Simulation summary

## CuAlSiSe4 (space group I-4)
OFR2 results
cell volume V: 317.5 Å³
number of formula units Z: 2

## FePd4Co3Pt (space group Cm)
MACE-MPA-0 (machine-learned potential) results
unit cell volume (Z = 2): 249.5 Å³

## AgV2S4 (space group I41/amd)
r2SCAN results
cell volume (Z = 4): 527.2 Å³

## LaGaOS2 (space group Pbcm)
r2SCAN results
volume of the conventional unit cell (Z = 4): 371.4 Å³
volume per atom: 18.57 Å³

## LaAuSi (space group I-4m2)
r2SCAN results
unit cell volume (12 atoms): 281.5 Å³

## SiSn (space group Amm2)
PBE results
unit cell volume: 446.9 Å³
number of formula units Z: 8
volume per atom: 27.93 Å³

## AgIn6Sn2 (space group C2/m)
r2SCAN results
unit cell volume (18 atoms): 480.4 Å³

## Hf2Co3Pt3 (space group Pmmm)
r2SCAN results
unit-cell volume: 116.0 Å³
number of atoms in the cell: 8

## wurtzite manganese mononitride
PET-OMat-S (machine-learned potential) results
unit cell volume: 40.54 Å³
number of atoms in the cell: 4
volume per atom: 10.13 Å³

## Mg3RuPd2Si3 (space group P-62m)
r2SCAN results
unit cell volume (Z = 1): 136.4 Å³
volume per atom: 15.15 Å³

## 14H-SiC (space group P3m1)
PBEsol results
unit cell volume (Z = 14): 290.9 Å³

## lacunar spinel GaNb4S8
r2SCAN results
volume of the unit cell (Z = 4): 1010 Å³

## Mg3Au4Zn7 (space group C2/m)
r2SCAN results
unit cell volume (28 atoms): 458.4 Å³

## Y2Au2MgSn (space group P3m1)
PBE results
unit cell volume (Z = 1): 143.5 Å³

## TiNbGe4 (space group F222)
r2SCAN results
volume of the conventional unit cell (Z = 4): 386.2 Å³

## Y3InTe6 (space group R3m)
r²SCAN+D3(BJ) results
unit cell volume (hexagonal axes): 1015 Å³
number of formula units Z: 3